DFT results

| Crystal | Space group | Functional | Remark | Result |
|---|---|---|---|---|
| Rb3OsO5 | Cmcm | DFT-r2SCAN | - | unit-cell volume (36 atoms) 683.6 Å³ |
| VMn2 | Fd-3m | DFT-r2SCAN | - | conventional cell volume (24 atoms) 277.4 Å³ |
| Ce3CoC4 | P-1 | DFT-r2SCAN | - | conventional cell volume (8 atoms) 125.9 Å³ |
| BaCa2Se2S | Imm2 | SOGGA | - | unit cell volume 330.1 Å³; number of atoms in the cell 12; volume per atom 27.51 Å³ |
| Ba2Pt4InAs3 | P-4m2 | DFT-r2SCAN | - | cell volume V (Z = 1) 217.7 Å³ |
| Ba2Sb2As3P | P1 | DFT-r2SCAN | - | cell volume 238.3 Å³; number of formula units Z 1; volume per atom 29.78 Å³ |
| hexagonal CuS | - | vdW-DF-cx | - | cell volume 199.4 Å³; number of atoms in the cell 12 |
| Zr2Cu3Ga | Fmmm | DFT-r2SCAN | - | conventional cell volume (48 atoms) 758.4 Å³ |
| KY2SbSe2 | P-3m1 | DFT-r2SCAN | - | cell volume V (Z = 1) 177.4 Å³ |
| Cs2NiF5 | P4/mmm | MACE-MPA-0+D3(BJ) (machine-learned potential) | doubtful: it relaxed to a cell whose proportions differ from the given one's by over 8% | volume of the unit cell 171.5 Å³; number of atoms in the cell 8 |
| BaPdTe | P-6m2 | DFT-r2SCAN | - | unit cell volume (Z = 1) 88.51 Å³ |
| Li2MgZnAs2 | P-4m2 | PET-OMAD-S (machine-learned potential) | - | unit cell volume 109.1 Å³; number of formula units Z 1; volume per atom 18.18 Å³ |
| Sr5As3 | C2/m | DFT-r2SCAN | - | conventional cell volume 1036 Å³; number of atoms in the cell 32 |
| NiFeGaO4 | P4122 | r2SCAN+U | - | unit-cell volume 289.0 Å³; number of formula units Z 4 |
| Ta3V2Si | Cmmm | DFT-r2SCAN | - | unit cell volume (Z = 2) 187.2 Å³ |
| Cs2PdPt2S4 | Fmmm | r2SCAN+rVV10 | - | unit-cell volume (36 atoms) 941.4 Å³ |
| Be8Sn7CAs12P4 | P1 | r2SCANh | - | cell volume 656.3 Å³; number of atoms in the cell 32; volume per atom 20.51 Å³ |
| GeSeS | P-3m1 | DFT-r2SCAN | - | volume of the conventional unit cell 745.4 Å³; number of formula units Z 6; volume per atom 41.41 Å³ |
| AgAuSn | I4mm | DFT-PBEsol | - | unit cell volume (6 atoms) 115.6 Å³; volume per atom 19.27 Å³ |
| HfZr2S6 | P-3m1 | DFT-PBE | - | conventional cell volume 182.9 Å³; number of atoms in the cell 9 |
| Ba5SrLa2Cd8 | I4/mmm | DFT-r2SCAN | - | unit cell volume 1127 Å³; number of formula units Z 2 |
| Xe | P63/mmc | PET-OMat-S+D3(BJ) (machine-learned potential) | - | volume of the unit cell 126.1 Å³; number of atoms in the cell 2 |
| Bi4Se5 | P21/m | DFT-r2SCAN | - | unit cell volume (18 atoms) 554.9 Å³; volume per atom 30.83 Å³ |
| GaLuO3 | R3 | DFT-PBEsol | - | unit cell volume (hexagonal axes) 356.3 Å³; number of formula units Z 6; volume per atom 11.88 Å³ |
| MgCd3S4 | I-42m | r2SCAN+rVV10 | - | unit-cell volume 389.6 Å³; number of atoms in the cell 16 |
| Ta2Cr3Ru | R-3m | PET-OMat-S (machine-learned potential) | - | unit cell volume (hexagonal axes) 256.5 Å³; number of atoms in the cell 18; volume per atom 14.25 Å³ |
| Y3ZrPd12 | P4/mmm | DFT-r2SCAN | - | cell volume V 269.6 Å³; number of formula units Z 1; volume per atom 16.85 Å³ |
| TlLuBeF6 | P21/m | DFT-r2SCAN | - | unit cell volume 241.6 Å³; number of formula units Z 2 |
| Mg2CdZn2Se5 | C2 | DFT-r2SCAN | - | conventional cell volume 505.4 Å³; number of formula units Z 2 |
| WReSSe3 | Pmn21 | r2SCAN+D3(BJ) | - | unit cell volume (12 atoms) 233.8 Å³ |
| Mg2ZnS2Se | Cmc21 | PET-OMAD-S+D3(BJ) (machine-learned potential) | - | volume of the conventional unit cell (24 atoms) 524.1 Å³; volume per atom 21.84 Å³ |
| BiNbO4 | C2 | DFT-r2SCAN | doubtful: two programs disagree under PBEsol | unit-cell volume (12 atoms) 185.5 Å³; volume per atom 15.46 Å³ |